Calculated properties

At the MACE-MPA-0+D3(BJ) (machine-learned potential) level, C₃H₃IN₂O₃ [P2₁/m] (external pressure of 4.5 GPa) shows a lowest zone-center optical phonon frequency (negative if imaginary) of 52.14 cm^-1.
At the r²SCAN level, Mg8Pd2Ga [Cm] shows a Drude plasma energy ħΩ_p of 5.08 eV, a root mean square (RMS) electron velocity on the Fermi surface of 8.23 ×10⁵ m/s, a ρλ of 16.6 ×10⁻¹⁶ Ω m², a min. plasma freq. of 4.26 eV, a maximum plasma energy ħω_p of 5.50 eV and a ρ × λ (best axis) of 14.1 ×10⁻¹⁶ Ω m².
According to PBEsol, BaSc2FeO6 [R-3] has a volume per atom of 13.0 Å3/atom.
According to r²SCAN+U, BrMnO₂Sr [Cmcm] has a conduction-band density-of-states effective mass of 10 m0, an effective density of states in the conduction band at 300 K of 8.2e+20 cm⁻³, an energy difference from the first conduction band to the next with the same spin of 0.00 eV, an effective mass of holes of 6.1 m0, a m_dh* of 12 m0 and a N_v at 300 K of 1e+21 cm⁻³.
At the r²SCAN+U level, the thallium strontium manganese fluoride Tl₄SrMn₃F₁₂ [Im3̄m] shows an absolute local spin moment on Mn including SOC of 4.17 Bohr magnetons.
At the r²SCAN with spin–orbit coupling level, holes in the valence band of CuGaSTe [Cc] (remark: The undoped crystal's own electrons and holes change the coefficient by 10 μV/K or more up to 10¹⁸ per cm³ at 900 K, and the second set's often at heavier doping and lower temperature too. Those values hang on the gap, and on giving electrons and holes the same relaxation time. r2SCAN usually makes a gap too narrow. HSE06 gives these bands a gap of 1.55 eV) shows a maximum PF/τ at 300 K of 9.9 ×10¹⁰ W/(m K² s), a maximum PF/τ at 600 K of 34 ×10¹⁰ W/(m K² s) and a maximum PF/τ at 900 K of 56 ×10¹⁰ W/(m K² s).
According to r²SCAN+rVV10, the thallium zirconium sulfide Tl₂Zr₂S₅ [C2/c] has a hull distance of 68 meV per atom, a cohesive energy per atom of 4.88 eV per atom, a calculated density of 5.33 g/cm3 and a formation energy with SOC of -1.281 eV per atom.
According to r²SCAN+U, the yttrium nickel fluoride YNiF₅ [C2/c] has an elastic modulus c46 of -10.2 GPa.